{"formula": "Ba2CaH6", "sg": "P-3m1", "xc": "r2SCAN", "total magnetic moment [μB/formula unit]": 0.00}
{"formula": "Ca₈FeBi₃ON₂", "sg": "P4/mmm", "xc": "r²SCAN+rVV10", "remark": "the magnetic order is undecided", "total spin moment [μB/formula unit]": 0.00}
{"formula": "Ti₂Ga₅Ge", "sg": "P4₂/nnm", "xc": "r2SCAN", "magnetic moment [μB/formula unit]": 0.00}
{"formula": "Sr₄Ni₂V₂O₁₁", "sg": "R-3m", "xc": "r²SCAN+U", "total spin moment [μB per formula unit]": 0.00}
{"formula": "Li₂Ni₅FeO₈", "sg": "Cmmm", "xc": "r²SCAN+U", "remark": "the magnetic order is undecided", "total spin moment [μB per formula unit]": 6.00}
{"formula": "Al₄₈ZrGe₁₁O₉₆", "sg": "C2/m", "xc": "r2SCAN", "magnetic moment per formula unit [μB]": 0.00}
{"formula": "CeGa2", "sg": "P6/mmm", "xc": "rSCAN", "net magnetisation per formula unit [Bohr magnetons]": 0.61}
{"formula": "Te₂O₅", "sg": "P2₁", "xc": "r2SCAN", "magnetic moment [μB/formula unit]": 0.00}
{"formula": "Co₅Cu", "sg": "Amm2", "xc": "r2SCAN", "magnetic moment [μB per formula unit]": 8.91}
{"formula": "Fe₃Co", "sg": "Immm", "xc": "PBEsol", "total magnetic moment [μB per formula unit]": 9.16}
{"formula": "Ca3Co5O10", "sg": "P1", "xc": "r²SCAN+U", "remark": "the magnetic order is undecided", "total spin moment [μB per formula unit]": 1.00}
{"formula": "polarite (Pd₂PbBi)", "xc": "r2SCAN", "total magnetic moment [μB per formula unit]": 0.00}
{"formula": "Ag₂FePbS₄", "sg": "Fmm2", "xc": "rev-vdW-DF2", "magnetic moment [μB/formula unit]": 0.00}
{"formula": "Al₂NbVTe₆", "sg": "C2/c", "xc": "r²SCAN+rVV10", "magnetic moment [μB/formula unit]": 0.98}
{"formula": "TlCuSe", "sg": "Pnma", "xc": "r²SCAN+rVV10", "net magnetic moment [μB per formula unit]": 0.00}
{"formula": "GeAs4Te7", "sg": "P-3m1", "xc": "rev-vdW-DF2", "total spin moment [μB per formula unit]": 0.00}
{"formula": "Ga₆N", "sg": "Immm", "xc": "HSE06", "magnetic moment [μB per formula unit]": 0.00}
{"formula": "spinel ZnCr₂O₄", "xc": "r²SCAN+U", "net moment per formula unit [μB]": 0.00}
{"formula": "RbNbO₃", "sg": "C2/m", "xc": "r2SCAN", "magnetic moment [μB/formula unit]": 0.00}
{"formula": "CsCrCl₃", "sg": "P3₁21", "xc": "r²SCAN+U", "total moment μ_tot [μB per formula unit]": 4.0}
{"formula": "Mo₃Ge₂Si₄", "sg": "Fmmm", "xc": "r2SCAN", "total magnetic moment [μB/formula unit]": 0.00}
{"formula": "ZnMnSi₂O₆", "sg": "C2/c", "xc": "r²SCANh", "net magnetic moment [μB/formula unit]": 0.00}
{"formula": "Na2Cd3GeO6", "sg": "C2/m", "xc": "r2SCAN", "magnetic moment [μB/formula unit]": 0.00}
{"formula": "Fe₂ZnSi", "sg": "P4/mmm", "xc": "PBEsol", "remark": "another spin order may be lower", "net moment [μB/formula unit]": 1.35}
{"formula": "Ce₉Cu₂O₂₀", "sg": "I4₁/a", "xc": "r²SCAN+U", "remark": "the magnetic order is undecided", "magnetic moment [μB/formula unit]": 0.00}
{"formula": "MnCrO₄", "sg": "Cmmm", "xc": "r2SCAN", "magnetic moment per formula unit [μB]": 0.00}
{"formula": "Ta3Cr", "sg": "P4/mmm", "xc": "r2SCAN", "net moment per formula unit [μB]": 0.00}
{"formula": "HfS₂", "sg": "P6₃mc", "xc": "r²SCAN+D4", "magnetic moment [μB per formula unit]": 0.00}
{"formula": "ZnAl₂GeN₄", "sg": "Pmn2₁", "xc": "r²SCAN+rVV10", "magnetic moment [μB per formula unit]": 0.00}
{"formula": "Li5PS", "sg": "P4/mmm", "xc": "r2SCAN", "magnetic moment per formula unit [μB]": 0.00}
{"formula": "Cu₃WO₆", "sg": "Pa-3", "xc": "r²SCAN+U", "total moment μ_tot [μB per formula unit]": 0.00}
{"formula": "NiPd₄Pt₂", "sg": "I4/mmm", "xc": "r2SCAN", "total magnetic moment per formula unit [μB]": 3.28}